Simulation summary

ScIn2AlN4 [R3m, no. 160] was studied in DFT-LDA, where its volume of the unit cell (hexagonal axes, 24 atoms) equals 263.6 Å³.
Within r²SCAN, SrCd2Ga2 [I4/mmm, no. 139] is found to have a volume of the unit cell of 233.9 Å³, a number of formula units Z of 2 and a volume per atom of 23.39 Å³.
Within AM05, Sn5Si [P-62m] is found to have a volume of the unit cell of 146.0 Å³, a number of atoms in the cell of 6 and a volume per atom of 24.33 Å³.
Ni11Sb [P-3m1, no. 164] was studied in GGA-PBEsol, where its volume of the unit cell (12 atoms) equals 133.0 Å³.